Crystal & Symmetry & Functional & Result \\
\hline
Ba$_{6}$CaMg & I4/mmm & r2SCAN meta-GGA & volume of the unit cell 922.4 Å³; number of atoms in the cell 16; volume per atom 57.65 Å³ \\
SrAg3Ga3 & P21/m & r2SCAN meta-GGA & unit cell volume (Z = 2) 292.2 Å³; volume per atom 20.87 Å³ \\
alpha-gallium germanium telluride & - & r2SCAN+rVV10 & cell volume V (hexagonal axes, 18 atoms) 498.2 Å³ \\
rutile magnesium fluoride & P4$_{2}$/mnm & DFT (PBEsol) & unit cell volume (Z = 2) 65.37 Å³; volume per atom 10.89 Å³ \\
Sn3PO4F3 & R3 & DFT (PBEsol) & unit cell volume (hexagonal axes) 565.8 Å³; number of atoms in the cell 33 \\
W$_{2}$MoCrN$_{4}$ & P3m1 & DFT (PBEsol) & unit cell volume 151.4 Å³; number of formula units Z 2 \\
PZO & P4mm & r2SCAN+rVV10 & volume of the conventional unit cell (5 atoms) 72.36 Å³ \\
CeNi2 & Fd-3m & r2SCAN meta-GGA & unit cell volume (Z = 8) 361.2 Å³ \\
Ga$_{3}$AsP$_{2}$O$_{12}$ & C2 & CHGNet 0.3.0 (machine-learned potential) & cell volume (36 atoms) 506.6 Å³; volume per atom 14.07 Å³ \\
cubic indium nitride & - & r2SCAN meta-GGA & unit cell volume 125.3 Å³; number of formula units Z 4; volume per atom 15.66 Å³ \\
F3 Li2 Rb1 & I4/mmm, no. 139 & DFT-LDA & conventional cell volume 135.1 Å³; number of atoms in the cell 12 \\
CuHfTaTe5 & C2/m & r2SCAN+rVV10 & volume of the conventional unit cell (Z = 4) 920.6 Å³ \\
Sc$_{2}$AlIn & Fm$\bar{3}$m & DFT (PBEsol) & unit cell volume (16 atoms) 323.4 Å³ \\
In$_{3}$AlN$_{4}$ & P$\bar{4}$3m & r2SCAN meta-GGA & unit cell volume 113.0 Å³; number of formula units Z 1 \\
NiRh3Al4 & I4/mmm & r2SCAN meta-GGA & cell volume (Z = 2) 206.6 Å³; volume per atom 12.91 Å³ \\
CaIr$_{2}$O$_{6}$ & P$\bar{3}$1m & r2SCAN+D3(BJ)-ATM & cell volume V 114.8 Å³; number of formula units Z 1; volume per atom 12.75 Å³ \\